[MS0] MgAgBi (P4/nmm): density of states within about 0.4 eV of the Fermi level = 0.220 states/eV per atom
[MS-PBEl] trigonal BaAlP2O8 (P-3m1), Te_P defect, 16.7% Te doping: density of states within about 0.4 eV of the Fermi level = 0.490 states/eV per atom